* C8H14K2O12 (space group P21/c): r2SCAN+rVV10 E_form -0.99 eV atom⁻¹
* AgZrSi2O7 (space group C2): r²SCAN energy above the convex hull 72 meV per atom, crystal binding energy relative to isolated atoms 6.08 eV atom⁻¹, theoretical density 4.49 g/cc
* amorphous arsenic-selenium (6 at.% As and 94 at.% Se): r2SCAN with HSE06's shift (remark: a learned potential made the glass) refractive index n at λ = 1550 nm 2.702
* LaAu4Al3 (space group P4/mmm): PET-OMAD-S (machine-learned potential) G_Hill 25.29 GPa, Young's modulus (Voigt–Reuss–Hill average) 69.92 GPa, single-crystal elastic constant C11 135.6 GPa, single-crystal elastic constant C12 66.53 GPa, single-crystal elastic constant C13 84.02 GPa, single-crystal elastic constant C33 161.7 GPa
* CoIr (space group C2/m): r²SCAN mean Bader charge on cobalt atoms 0.40 e, mean Bader charge on iridium atoms -0.40 e
* MgSO4·H2O (space group C2/c), Sm on Mg's site, in the growth that favours it most: r2SCAN with HSE06 band edges defect formation energy at the valence band maximum (q = +1) -1.47 eV, defect formation energy at the valence band maximum (q = -1) 7.95 eV
* Ti4GaC2 (space group Cmcm): r2SCAN, at 300 K with vibrations r2SCAN volume at room temperature including vibrational effects 13.11 A^3/atom
* CaAgIn (space group I4/mmm): r2SCAN+SOC E_form -0.40 eV atom⁻¹